Within PBEsol, Mo2 Nb2 Ru1 in I4/mmm, #139 is found to have a N(E) within ~0.2 eV of E_F of 0.804 states/eV per atom, a Drude plasma energy ħω_p averaged over directions of 5.071 eV, a Drude ħω_p (ab-plane component) of 5.351 eV, a free-carrier plasma energy in the c direction of 4.457 eV, a ρ × λ (directional average) of 9.771 10⁻¹⁶ Ω m² and a ρ_0λ within the basal plane of 8.803 10⁻¹⁶ Ω m².

hexagonal close-packed Pd was studied in r²SCAN, where its N(E) within ~0.2 eV of E_F equals 2.252 states/eV per atom, its average band velocity magnitude at E_F equals 2.579 10⁵ m/s and its energy relative to the body-centred cubic (bcc) structure equals -8.18 meV per atom.

hexagonal ZrP in P6₃/mmc, #194 was studied in LDA, where its N(E) within ~0.2 eV of E_F equals 0.272 states/eV per atom.

Within PBEsol, β-Pu₂O₃ (+3.6% uniaxial strain along [11-20]) (remark: doubtful) is found to have a N(E) within ~0.2 eV of E_F of 1.912 states/eV per atom and a spin polarisation of the electronic states near the Fermi level of 100 %.